Computed values

DFT-r2SCAN gives Ca1 Cu1 F6 (space group C2/m) (remark: elastically unstable) a stiffness coefficient c11 of 42.5 GPa, a stiffness coefficient c12 of 56.5 GPa, a stiffness coefficient c13 of 39.3 GPa, a stiffness coefficient c22 of 105 GPa, a stiffness coefficient c23 of 62.9 GPa and a stiffness coefficient c33 of 141 GPa.
DFT-r2SCAN gives YPtZn2Al (space group Imm2) a density of states at the Fermi level with spin-orbit coupling of 0.48 per eV per atom and a SOC-corrected cohesive energy of 3.87 eV/atom.
DFT-r2SCAN predicts that B13 C2 Na1 (space group Imma) has a V/N of 7.8 Å3/atom.
DFT-PBEsol predicts that Ti2Rh2Co3Ni (space group Fmmm) (+2.4% uniaxial strain along [001], other dimensions held) has a lowest zone-centre optic mode frequency (negative when imaginary) of 100.5 1/cm.
DFT-r2SCAN gives the (103) Ce1 Ir2 Si2 surface (space group I4/mmm) (top layer Ir, then Si, pattern: 1 of 2 that end so) a magnetic moment within the atomic spheres of the uppermost Ce atoms of 0.97 μ_B.
r2SCAN+DMFT at 600 K with a fixed double counting gives Pt3 Rh1 (space group I4/mmm) (double counting: fixed, kelvin: 600) a share of the density of states projected onto magnetic ions at the poorer gap edge in dynamical mean-field theory (0 if there is no gap or a wide band sets it) of 0.00 %.
r2SCAN+rVV10 predicts that amorphous Al60Si40 oxynitride with 27% N (remark: a learned potential made the glass) has a mass density (ρ) of 2.94 g cm⁻³.
DFT-r2SCAN gives Ga3 Hf1 Ru4 (space group Pmmm) a product of resistivity and electron mean free path along the least favourable axis of 16.6 ×10⁻¹⁶ Ω m².
DFT-r2SCAN gives Cd2 Rb5 Tl11 (space group Amm2) a density of states at the Fermi level with spin-orbit coupling of 0.23 per eV per atom.
DFT-HSE06 predicts that Ag1 Au1 Ca1 Mg1 Zn1 (space group C2221) has a calculated electronic band gap of 0.00 eV.
DFT-r2SCAN gives TiFeRh6 (space group P4/mmm) a 3d-projected local density of states at the Fermi level per eV per titanium atom of 0.50, a 3d-projected local density of states at the Fermi level per eV per iron atom of 0.52 and a 4d-projected local density of states at the Fermi level per eV per rhodium atom of 0.69.
DFT-r2SCAN predicts that Ca1 Cu3 P2 (space group C2/m) has a stiffness coefficient c46 of 2.6 GPa.